Computed values

We ran HSE06 on KOsOBr4 (C2/m) and found that its computed bandgap energy is 0.3 eV.
When LuLaSeS (Cm) is calculated with r²SCAN+SOC, the computed bandgap energy is 0.0 eV.